Calculated properties

Task: estimate the r²SCAN+rVV10 result for C7H8OS2 [Pca21].
Answer: c-axis hole effective mass 1.5 m0, m*$_h$,b 3.0 m0 and hole eff. mass (a direction) 24 m0

Task: estimate the vdW-DF-cx result for HfNb3S8 [P2/m].
Answer: volume 19.3 Å3/atom

Q: What does r²SCAN+rVV10 give for BaCuScTe2Se [Cmcm]?
A: The elastic constant C$_{11}$ is 96.1 GPa, the elastic constant C$_{12}$ is 33.6 GPa, the elastic constant C$_{13}$ is 24.5 GPa, the elastic constant C$_{22}$ is 73.4 GPa, the elastic constant C$_{23}$ is 34.4 GPa and the elastic constant C$_{33}$ is 106 GPa.

Q: What does r²SCAN+rVV10 give for Mg$_4$Zr$_7$N$_{11}$ [C2/m, #12]?
A: The enthalpy of formation is -1.77 eV atom⁻¹.

Q: What does SevenNet-l3i5 (machine-learned potential) give for HfPt4 [I4/m] (on the lattice of VPt4)?
A: The lowest zone-center optical phonon frequency (negative if imaginary) is 112.2 cm^-1.

Task: estimate the CHGNet 0.3.0+D3(BJ) (machine-learned potential) result for NaIn3P2Te2 [P-4m2] (-3% biaxial strain in the (001) plane, other dimensions held).
Answer: lowest zone-center optical phonon frequency (negative if imaginary) -31.78 cm^-1

Q: What does DFT (r2SCAN) give for EuZr(BO$_3$)$_2$ [R$\bar{3}$, #148]?
A: The volume is 12.2 Å3/atom.

Task: estimate the DFT (r2SCAN) result for Y$_3$Ni$_7$P$_4$ [C2/m, #12].
Answer: Ni–P nearest-neighbor distance 2.27 angstrom and Y–P nearest-neighbor distance 2.81 angstrom

Q: What does DFT (r2SCAN) give for Sc$_4$SnSiC$_2$ [P$\bar{6}$m2, #187]?
A: The shear modulus is 74.3 GPa, the modulus of elasticity is 180 GPa, the Poisson's ratio σ is 0.21, the mass density is 4.20 g/cm3, the bulk modulus of elasticity is 105 GPa and the universal elastic anisotropy index is 0.07.

Task: estimate the BEEF-vdW result for CuAl$_2$PSe$_2$ [F222, #22].
Answer: effective mass of electrons 0.20 m0

Q: What does DFT (r2SCAN) give for a nearest-neighbor C$_\text{Ga}$–Cd$_\text{Ga}$ pair in wurtzite GaN [P6$_3$mc, #186]?
A: The lowest total energy found for defects 4.5 Å apart minus that of the nearest pair in the 0 charge state is 0.72 eV.

Q: What does HSE06+SOC give for electrons in the conduction band of Ca$_4$MgS$_5$ [Immm, #71]?
A: The maximum PF/τ at room temperature is 10 ×10¹⁰ W/(m K² s), the maximum PF/τ at 600 K is 27 ×10¹⁰ W/(m K² s) and the maximum PF/τ at 900 K is 47 ×10¹⁰ W/(m K² s).

Q: What does DFT (r2SCAN) give for AlSbO$_4$ [Pnc2, #30]?
A: The average Bader volume of Al is 3.3 Å3, the average Bader volume of Sb is 8.7 Å3 and the average Bader volume of O is 12.1 Å3.

Task: estimate the hybrid DFT (HSE06) result for the (100) surface of phi-AgIn2 [I4/mcm] (6.8 Å film) (remark: doubtful: it includes the strain energy of another functional's geometry).
Answer: γ$_{surf}$ 0.57 J/m2

Q: What does r²SCAN+U and PBEsol+U give for BaLa$_3$Ni$_2$O$_8$ [Amm2, #38] (remark: has imaginary modes)?
A: The high-frequency relative permittivity is 10.5, the index of refraction (n) is 3.23, the optical birefringence is 1.204, the below-gap reflectance is 0.278, the electronic polarizability volume is 34.6 Å³ per formula unit and the highest LO frequency of the IR-active modes is 655 cm^-1.

Task: estimate the r²SCAN+rVV10 result for La$_5$InTe$_8$ [I$\bar{4}$, #82].
Answer: theoretical minimum vertical gap between the valence and conduction bands 1.22 eV and theoretical E$_g$ (with SOC) 0.86 eV

Q: What does r²SCAN+SOC give for free holes in Na$_3$As [P6$_3$/mmc, #194] (remark: The undoped crystal's own electrons and holes change the coefficient by 10 μV/K or more up to 10¹⁸ per cm³ at 600 K and up to 10¹⁹ at 900 K, and the second set's often at heavier doping and lower temperature too. Those values, of which some even have their sign reversed, hang on the gap, and on giving electrons and holes the same relaxation time. r2SCAN usually makes a gap too narrow. HSE06 gives these bands a gap of 0.66 eV)?
A: The Seebeck coefficient at room temperature and a carrier concentration of 1e+18 cm⁻³ is 561 μV K⁻¹, the Seebeck coefficient at room temperature and a carrier concentration of 1e+19 cm⁻³ is 368 μV K⁻¹, the Seebeck coefficient at room temperature and a carrier concentration of 1e+20 cm⁻³ is 208 μV K⁻¹ and the Seebeck coefficient at room temperature and a carrier concentration of 1e+21 cm⁻³ is 95 μV K⁻¹.

Q: What does r²SCAN+rVV10 give for Cs2Li3I5 [C2/m]?
A: The shear modulus is 7.1 GPa, the modulus of elasticity is 18.3 GPa, the Poisson's ratio σ is 0.29, the mass density is 4.04 g/cm3, the bulk modulus of elasticity is 14.2 GPa and the universal elastic anisotropy index is 0.46.

Task: estimate the r²SCAN+U result for CdNiF$_4$ [Cmmm, #65].
Answer: volume 13.1 Å3/atom

Q: What does DFT (r2SCAN) give for Ca3Hf5N8 [R-3m]?
A: The ΔR between polarizations at 633 nm is 4 points, the avg. imaginary dielectric constant from band-to-band transitions (800–2500 nm) is 1.9, the mean absorption cross section per unit volume of a small sphere in water at wavelengths from 700 to 1350 nm is 33.3 μm² per μm³ and the mean absorption cross section per unit volume of a small sphere in water at wavelengths from 400 to 700 nm is 5.0 μm² per μm³.

Q: What does DFT (r2SCAN) give for LaCmAu$_2$ [Pbcm, #57]?
A: The volume is 26.4 Å3/atom.

Task: estimate the r²SCAN+rVV10 result for amorphous B$_{0.63}$Al$_{0.37}$O$_x$N$_y$ (N/(N+O) = 0.24) (remark: a learned potential made the glass).
Answer: harmonic phonon specific heat at 100 K 0.258 J g⁻¹ K⁻¹, harmonic phonon specific heat at 150 K 0.430 J g⁻¹ K⁻¹, harmonic phonon specific heat at 200 K 0.586 J g⁻¹ K⁻¹, harmonic phonon specific heat at 250 K 0.723 J g⁻¹ K⁻¹, harmonic phonon specific heat at room temperature 0.840 J g⁻¹ K⁻¹ and harmonic phonon specific heat at 400 K 1.02 J g⁻¹ K⁻¹

Q: What does DFT-PBEsol give for antifluorite Mg$_2$Ge?
A: The polycrystalline longitudinal elastic wave velocity v$_l$ is 5.944 km s⁻¹, the shear sound speed (polycrystalline) is 3.713 km s⁻¹ and the Debye temperature Θ$_D$ from the average sound velocity is 438.4 K.
Experiment gives it a Debye temperature of 492 K (single crystal, from elastic constants).

Task: estimate the r²SCAN with the coupling to phonons result for LiAgGe [P63/mmc] (spin-orbit: if heavy).
Answer: Sommerfeld constant from r2SCAN with any spin-orbit coupling correction included 3.92 mJ/(mol K²)